Calculated properties

| Crystal | Symmetry | Case | Functional | Lattice thermal conductivity κ$_L$ of an individual 100 nm crystallite along the a axis [W m-1 K-1] | Grain-interior phonon thermal conductivity parallel to b at 100 nm grain size [W m-1 K-1] | Lattice thermal conductivity along the c axis within a single 100 nm grain [W m-1 K-1] |
|---|---|---|---|---|---|---|
| Co2Mn3O8 | Pmn21 | at 600 K | r²SCAN+U | 7.1 | 7.1 | 3.1 |
| Mg$_2$GaCr$_3$S$_8$ | R-3m | temp. 300 K | DFT (r2SCAN) | 5.1 | 5.1 | 4.8 |
| CrGeS3 | P21/m | at 300 K | r²SCAN+rVV10 | 5.8 | 9.7 | 0.58 |
| CsRbWS4 | P21/m | at 300 K | r²SCAN+rVV10 | 0.38 | 0.56 | 0.36 |
| In$_2$SiO$_5$ | Pnnm | temp. 300 K | DFT (r2SCAN) | 2.9 | 4.2 | 4.3 |
| MgGaAlO$_4$ | P4$_1$22 | temp. 600 K | DFT (r2SCAN) | 10 | 10 | 10 |
| Sr$_2$AgSbO$_6$ | P2$_1$/c | temp. 600 K | DFT (r2SCAN) | 2.5 | 2.1 | 1.8 |
| GaSnON | Pca2$_1$ | temp. 300 K | r²SCAN+rVV10 | 9.8 | 0.95 | 12 |
| InGeF$_7$ | P2$_1$ | temp. 600 K | DFT (r2SCAN) | 1.3 | 1.7 | 1.1 |
| MnCrO$_3$ | P-1 | temp. 600 K | r²SCAN+U | 7.5 | 7.2 | 8.4 |
| PtGe$_2$Te$_2$S$_2$ | C2/m | temp. 300 K | r²SCAN+rVV10 | 6.3 | 9.8 | 2.0 |
| Mn(PO$_4$)F | P-1 | temp. 600 K | r²SCAN+U | 4.5 | 4.8 | 5.3 |
| Ni$_2$PdF$_6$ | P-31m | temp. 300 K | r²SCAN+U | 6.8 | 6.8 | 5.7 |
| B$_2$CS | I-42d | temp. 300 K | DFT (r2SCAN) | 53 | 53 | 50 |
| BiGa2S4 | P4/nnc | at 300 K | DFT (r2SCAN) | 1.8 | 1.8 | 4.3 |
| Na2AgF4 | P21/c | at 300 K | DFT (r2SCAN) | 2.5 | 1.6 | 2.1 |